DFT results

We ran r²SCAN on V5Ga2C3 (space group R-3m, No. 166) and found that its cell volume (hexagonal axes) is 336.0 Å³ and its number of atoms in the cell is 30.
When GaSn4 (space group C2/m, No. 12) is calculated with r²SCAN, the volume of the conventional unit cell is 519.6 Å³ and the number of formula units Z is 4.
We ran r²SCAN on Ta6Mo12Ga5AlB24 (space group P-62m, No. 189) and found that its cell volume is 513.1 Å³, its number of formula units Z is 1 and its volume per atom is 10.69 Å³.
We ran DFT-LDA on SrCa2Zn9 (space group R-3m, No. 166) and found that its volume of the unit cell (hexagonal axes) is 631.5 Å³ and its number of formula units Z is 3.